Calculations on BaBrCl (space group P4/nmm) with an estimate of Eu²⁺'s light (r2SCAN+U ΔSCF and a learned potential's force constants, scaled to measurement) yield an estimated energy of the Eu(II) 5d → 4f emission transition of 3.16 eV. Calculations on YKSiS<sub>4</sub> (space group P2<sub>1</sub>) with an estimate of the light of Eu²⁺ (r2SCAN+U ΔSCF, scaled to measurement, and a learned potential's force constants for a structure that it relaxed and DFT didn't) yield an estimated energy of the Eu(II) 5d → 4f emission transition of 2.84 eV.